Simulation summary

compound  case  theory  remark  result
GaN  Ga-vacancy-assisted migration of Ga-site Y, triply negative  HSE06  -  migration barrier (within the (0 0 1) plane) 2.51 eV; top of the highest hop in which the guest moves 0.36 eV
zircon-type ZrSiO₄  Hfᵢ diffusion, doubly positive  HSE06  In r2SCAN a form with the displaced host atom further from the guest, or the host further rearranged, lies up to 0.1 eV below the lowest compact form  migration barrier (along [0 0 1]) 0.59 eV
rhombohedral LaAlO₃  Nᵢ diffusion, singly negative  CCSD(T) embedded in RPA+  this method missed its lab check  migration barrier (in all three dimensions) 1.30 eV
3C-SiC  Tiᵢ diffusion, net charge +4  RPA+ on HSE06's orbitals  this method missed its lab check  migration barrier (in all three dimensions) 3.64 eV